Sc3Ru2Ga (P4/mmm) was studied in DFT-PBEsol, where its volume of the conventional unit cell (6 atoms) equals 100.2 Å³. Within PET-OMat-S (machine-learned potential), MnFeCo5Ni (P4/mmm) is found to have a volume of the conventional unit cell of 87.56 Å³ and a number of atoms in the cell of 8. Mg6CuAg (I4/mmm) was studied in PET-OMat-S (machine-learned potential), where its volume of the conventional unit cell equals 316.6 Å³ and its number of formula units Z equals 2. Y4Ir3 (I-43d) was studied in DFT (r2SCAN), where its volume of the conventional unit cell (Z = 4) equals 627.8 Å³ and its volume per atom equals 22.42 Å³.